Computed values

orthorhombic Zn3SbI3 (Amm2, no. 38) was studied in r2SCAN+D4, where its energy of formation equals -0.5 eV/atom.
HgWO4 (P2/c) was studied in DFT (r2SCAN), where its density equals 9.47 g/cm³, its energy above competing phases equals 24 meV/atom and its cohesive energy equals 4.98 eV/atom. In the lab, HgWO4 (monoclinic, C2/c) shows a density of 9.212 g/cm³.